DFT results

Ti5TaIn2 (I4/mmm); r²SCAN; largest sphere-integrated spin magnetisation 1.05 μ_B
WCo2Rh (Ama2); r²SCAN; largest sphere-integrated spin magnetisation 1.41 μ_B; energy of the lowest competing magnetic order relative to the lowest altermagnetic order -60 meV per magnetic atom
Na2Cu2NpSe4 (C2/m); r²SCAN; largest sphere-integrated spin magnetisation 3.12 μ_B
MgZn2Mn3O8 (P1); r²SCAN+U; largest sphere-integrated spin magnetisation 3.36 μ_B
Tl2InVCl6 (P-1); r²SCAN+U+rVV10; largest sphere-integrated spin magnetisation 1.76 μ_B
ZnCrRhO4 (Imma); r²SCAN+U; largest sphere-integrated spin magnetisation 2.44 μ_B; energy of the lowest competing magnetic order relative to the lowest altermagnetic order -1.0 meV per magnetic atom
CaNpO2(SeO3)2 (P-1); r²SCAN+U; largest sphere-integrated spin magnetisation 0.80 μ_B
Sr2MgPaS5 (Cmc2_1); r²SCAN; largest sphere-integrated spin magnetisation 0.92 μ_B
Ba2LaIrO6 (P4_2/m); r²SCAN; largest sphere-integrated spin magnetisation 0.85 μ_B; energy of the lowest competing magnetic order relative to the lowest altermagnetic order -45 meV per magnetic atom
La5FeAg2 (Pbam); r²SCAN; largest sphere-integrated spin magnetisation 1.05 μ_B; energy of the lowest competing magnetic order relative to the lowest altermagnetic order -9.9 meV per magnetic atom
Ti2CoNi (Amm2); r²SCAN; largest sphere-integrated spin magnetisation 0.54 μ_B
CaLa2Co2 (Cmmm); r²SCAN; largest sphere-integrated spin magnetisation 1.58 μ_B
K2Y2USe6 (C2/m); r²SCAN+rVV10; largest sphere-integrated spin magnetisation 2.00 μ_B
Gd3BiO7 (P-1); r²SCAN; largest sphere-integrated spin magnetisation 6.87 μ_B
Zr2NiAl3 (R-3m); r²SCAN; largest sphere-integrated spin magnetisation 0.43 μ_B
CsMnCl4 (C2/m); r²SCAN+U+rVV10; largest sphere-integrated spin magnetisation 3.65 μ_B
Mn7C3 (Pnma); r²SCAN; largest sphere-integrated spin magnetisation 3.10 μ_B; energy of the lowest competing magnetic order relative to the lowest altermagnetic order -87 meV per magnetic atom
ZrMnSb2 (C2/m); r²SCAN; largest sphere-integrated spin magnetisation 3.84 μ_B
MgNiO2 (I41/amd); r²SCAN+U; largest sphere-integrated spin magnetisation 1.66 μ_B
Zr2CoGe2 (C2/m); r²SCAN; largest sphere-integrated spin magnetisation 1.08 μ_B